Computed values

When fergusonite NbYO₄ in C2/c is calculated with DFT (PBEsol), the unit cell volume (Z = 4) is 289.6 Å³ and the volume per atom is 12.07 Å³.
When Mg3Pt2PdGa3 in P-62m is calculated with SevenNet-0 (machine-learned potential) (remark: doubtful: it relaxed to a cell whose proportions differ from the given one's by over 8%), the unit cell volume is 153.4 Å³ and the number of formula units Z is 1.
We ran r²SCAN+rVV10 on TlK2InCl4 in P2/m and found that its unit cell volume (Z = 1) is 249.4 Å³.
We ran SevenNet-l3i5 (machine-learned potential) on cubic PbBaO₃ in Pm3̄m and found that its unit cell volume is 82.74 Å³ and its number of formula units Z is 1.
We ran MACE-MPA-0 (machine-learned potential) on YSi2TaO8 in I-4 and found that its unit cell volume (24 atoms) is 247.0 Å³.
We ran r²SCAN+U on schafarzikite (FeSb₂O₄) and found that its unit cell volume (28 atoms) is 447.2 Å³.
When Bi₂GeI₂ in R3̄m is calculated with r²SCAN+rVV10, the unit cell volume (hexagonal axes) is 553.8 Å³ and the number of atoms in the cell is 15.
We ran DFT (r2SCAN) on RhFe₄Cr in F4̄3m and found that its unit cell volume (24 atoms) is 312.4 Å³ and its volume per atom is 13.02 Å³.